formula & space group & theory & result \\
\hline
B24 K3 Lu1 & Amm2, orthorhombic & DFT-r2SCAN & mean Bader charge (K) 0.79 e; mean Bader charge (Lu) 2.05 e; mean Bader charge (B) -0.18 e \\
Eu1 Tl3 & P6$_{3}$/mmc, hexagonal & DFT-r2SCAN & mean Bader charge (Eu) 1.25 e; mean Bader charge (Tl) -0.42 e \\
Bi2 In1 Ti5 & I4/mcm, tetragonal & DFT-r2SCAN & mean Bader charge (Ti) 0.88 e; mean Bader charge (In) -1.30 e; mean Bader charge (Bi) -1.56 e \\
Ca8 P5 & Amm2, orthorhombic & r2SCAN+rVV10 & mean Bader charge (Ca) 1.36 e; mean Bader charge (P) -2.18 e \\
Mg2 Ni2 Sr1 & I4/mmm, tetragonal & DFT-r2SCAN & mean Bader charge (Sr) 1.30 e; mean Bader charge (Mg) 1.34 e; mean Bader charge (Ni) -1.99 e \\
F6 Mn1 Sn2 & C2/c, monoclinic & r2SCAN+U+rVV10 & mean Bader charge (Mn) 1.64 e; mean Bader charge (Sn) 1.63 e; mean Bader charge (F) -0.82 e \\
HfPd5Ge & P4/mmm & DFT-r2SCAN & mean Bader charge (Hf) 1.87 e; mean Bader charge (Pd) -0.46 e; mean Bader charge (Ge) 0.42 e \\
Br6 Ho1 K3 & P2$_{1}$/c, monoclinic & r2SCAN+rVV10 & mean Bader charge (K) 0.85 e; mean Bader charge (Ho) 2.04 e; mean Bader charge (Br) -0.77 e \\
At1 Au4 Cl3 & Cmm2, orthorhombic & r2SCAN+rVV10 & mean Bader charge (Au) 0.23 e; mean Bader charge (At) 0.13 e; mean Bader charge (Cl) -0.35 e \\
As2 Ca1 & Cmcm, orthorhombic & DFT-r2SCAN & mean Bader charge (Ca) 1.40 e; mean Bader charge (As) -0.70 e \\
Cu6 Ir1 Zn10 & P$\bar{3}$1m, trigonal & DFT-r2SCAN & mean Bader charge (Ir) -0.89 e; mean Bader charge (Cu) -0.17 e; mean Bader charge (Zn) 0.19 e \\
Rh8 Ru2 V1 & C2/m, monoclinic & DFT-r2SCAN & mean Bader charge (V) 1.29 e; mean Bader charge (Ru) 0.18 e; mean Bader charge (Rh) -0.21 e \\